Computed values

1. Pd3Ta4Te16 (space group C2/m, No. 12): r²SCAN+rVV10 G 19.2 GPa, Young's modulus of elasticity 49.1 GPa, transverse contraction ratio 0.28, ρ_calc 8.18 g/cm^3, bulk modulus under hydrostatic loading 31.2 GPa, universal anisotropy 3.1
2. PtRh2Ru2 (space group P-3m1, No. 164): r2SCAN meta-GGA reflectance at 450 nm 75 %, reflectance at 550 nm 73 %, reflectance at 633 nm 76 %, reflectance at 650 nm 76 %
3. GaNbZr (space group P63/mmc, No. 194), (10-12) surface: r²SCAN+rVV10 surface energy 2.3 J m⁻²
4. InCuAu4 (space group Cmmm, No. 65): PET-OMat-S (machine-learned potential) maximum phonon frequency at Γ (simulation cell) 153.9 cm^-1
5. RuNb2Ta (space group P4/mmm, No. 123): r2SCAN meta-GGA plasma frequency 5.57 eV, rms Fermi velocity ⟨v_F²⟩^(1/2) 6.80 ×10⁵ m/s, ρ·λ 11.8 ×10⁻¹⁶ Ω m², minimum plasma frequency 4.78 eV, largest principal value of ωp 5.92 eV, electrical resistivity times electron mean free path (ρ·λ) for transport along the best axis 10.4 ×10⁻¹⁶ Ω m²
6. Cu2MgSiTe3S (space group Cm), Co on Mg's site: r²SCAN+rVV10 with HSE06 band edges PL FWHM (300 K, hole capture, initial charge -1) 0.21 eV
7. AlNiCoNb (space group F-43m, No. 216), under 1.5 GPa pressure: SevenNet-l3i5 (machine-learned potential) lowest Γ-point phonon frequency excluding acoustic modes (imaginary reported as negative) -38.45 cm^-1
8. Ti8O13 (space group R-3): r²SCAN+U G 66.6 GPa, Young's modulus of elasticity 176 GPa, transverse contraction ratio 0.32, ρ_calc 3.88 g/cm^3, bulk modulus under hydrostatic loading 162 GPa, universal anisotropy 0.32
9. IrCr2C (space group R3m, No. 160): r2SCAN meta-GGA unscreened Drude plasma frequency ħω_p 3.81 eV, lowest volume plasmon energy Ep 12.19 eV, percentage of solar radiation absorbed by an opaque slab 34 %, daylight transmission at 10 nm thickness 9 %, absorptive part ε2 of the interband dielectric function averaged from 800 to 2500 nm 55
10. Ti2NbAu (space group P4/mmm): r2SCAN meta-GGA Ti 3d orbital occupancy per atom 2.8, occupied Ti 3d band center relative to the Fermi level -1.39 eV, Nb 4d orbital occupancy per atom 4.6, occupied Nb 4d band center relative to the Fermi level -1.36 eV, Au 5d orbital occupancy per atom 9.4, occupied Au 5d band center relative to the Fermi level -5.59 eV
11. TlSrSeCl (space group R3m): r²SCAN+rVV10 volume 32 Å^3/atom
12. laurionite-type barium hydroxide iodide: r2SCAN meta-GGA ρ_calc 4.59 g/cm^3, ΔE vs. competing phases -73 meV atom⁻¹, E_coh 4.19 eV per atom
13. K3TlS2O8 (space group P-3m1, No. 164): r2SCAN meta-GGA main component Vzz of the EFG tensor at Tl -6.77 ×10²¹ V/m², Tl quadrupolar asymmetry parameter ηQ 0.00, main component Vzz of the EFG tensor at S -1.02 ×10²¹ V/m², S quadrupolar asymmetry parameter ηQ 0.00, unsigned quadrupole coupling constant (QCC) of S 1.71 MHz, maximum sulfur nuclear quadrupole resonance (NQR) frequency 0.856 MHz
14. AgMg4As3O12 (space group I-42d, No. 122): r2SCAN meta-GGA formation enthalpy -2.0 eV per atom
15. AgAu (space group P-6m2, No. 187): HSE06 hybrid DFT theoretical bandgap 0.0 eV
16. CaH4O2Br2 (space group C2/m, No. 12): r2SCAN meta-GGA lowest Γ-point phonon frequency excluding acoustic modes (imaginary reported as negative) 29.52 cm^-1
17. Pd (space group Fm-3m), +1.2% uniaxial strain along [110]: EAM (force field) elastic strain energy 0.653 meV atom⁻¹, σ (uniaxial, tension positive) 1.148 GPa
18. AgGaAlP5 (space group I-4), (103) surface: r2SCAN meta-GGA (remark: may be polar) surface energy 0.7 J m⁻²
19. In0.375Al0.25Ga0.375Sb/Al0.25Ga0.75As0.125Sb0.875, strained to InAs0.875Sb0.125 (001): HSE06+SOC conduction band offset Ec(second layer) − Ec(first layer) -0.071 eV, valence band offset Ev(first layer) − Ev(second layer) 0.114 eV, theoretical energy gap of the first layer 0.686 eV, theoretical energy gap of the second layer 0.728 eV
20. GaRhCoV (space group F-43m, No. 216): r2SCAN meta-GGA net spin moment 0.5 Bohr magnetons per atom
21. Cu2PbO2 (space group C2/c, No. 15): optB86b-vdW formation enthalpy -0.8 eV per atom
22. NbSiO4 (space group I41/amd, No. 141): HSE06 hybrid DFT theoretical Eg^dir 2.58 eV, theoretical band gap with SOC 2.21 eV, ρ_calc 4.83 g/cm^3, ΔE vs. competing phases 101 meV atom⁻¹
23. Tl2NiPt3Se6 (space group P-3m1): r2SCAN meta-GGA volume 23 Å^3/atom
24. KGdTe2 (space group R-3m), -0.8% uniaxial strain along [0001]: GGA-PBEsol (remark: without LO-TO splitting) maximum zone-center phonon frequency (no LO-TO splitting) 145 cm^-1
25. MgVB14 (space group Imma): r2SCAN meta-GGA volume scaling exponent of the magnetic moment 1.49, bulk modulus under hydrostatic loading 202 GPa
26. K2CdZr3S8 (space group R3m): r²SCAN+rVV10 K 3p orbital occupancy per atom 6.0, potassium 3p band centre (filled states only, valence band top at zero) -13.25 eV, Cd 4d orbital occupancy per atom 10, cadmium 4d band centre (filled states only, valence band top at zero) -7.55 eV, Zr 4d orbital occupancy per atom 2.5, S 3p orbital occupancy per atom 4.8
27. Y4TeS2 (space group R-3m, No. 166): r²SCAN+D4 (remark: the magnetic order is undecided) net spin moment 0.0 Bohr magnetons per atom
28. IrHfBa2O6 (space group Fm-3m, No. 225): r2SCAN meta-GGA formation enthalpy -2.7 eV per atom
29. Ac3Si2S8I (space group C2/c, No. 15), Zr_Ac, Wyckoff position 8f (0.2, 0.38, 0.68), at the chemical potential limit most favorable to the defect: r²SCAN+rVV10 with HSE06 band edges formation energy for EF in the middle of the band gap 1.67 eV
30. Na3Mg2H7 (space group I4/mmm): r²SCAN+SOC spin splitting of the valence band 0.00 meV, valence-band spin-splitting strength αv 0.00 eV Å, conduction-band spin splitting 0.00 meV, conduction-band spin-splitting coefficient α 0.00 eV Å
31. Zn11CrZr (space group C2/m, No. 12): r2SCAN meta-GGA average QTAIM charge of Zr 1.45 e, average QTAIM charge of Cr 0.42 e, average QTAIM charge of Zn -0.17 e
32. WB2 (tungsten diboride) (space group R-3m, No. 166), (10-11) surface, 12.3 Å thin film: rev-vdW-DF2 (remark: doubtful: it includes the strain energy of another functional's geometry) surface energy 3.2 J m⁻²